Computed values

We ran r2SCAN on Ca₂PtGe₂ (P4/mbm, no. 127) and found that its ωp is 3.21 eV, its square root of the mean-square Fermi velocity is 6.19 ×10⁵ m/s, its ρ0 × λ is 30.7 ×10⁻¹⁶ Ω m², its minimum plasma energy ħω_p is 2.09 eV, its maximum plasma frequency is 3.65 eV and its resistivity–mean free path product along the best axis is 24.8 ×10⁻¹⁶ Ω m².
We ran r2SCAN+rVV10 on gamma-selenium(IV) oxide (010) (outermost layer O, subsurface SeO (out of SeO₃), 2 O (out of SeO₃), Se, O, Se, 2 O and SeO) and found that its offset of occupied surface levels above the VB edge is 0.68 eV, its energy separation of unfilled surface states below the conduction-band bottom is 0.20 eV and its half the trace of the surface stress tensor (tensile positive) is -0.3 N/m.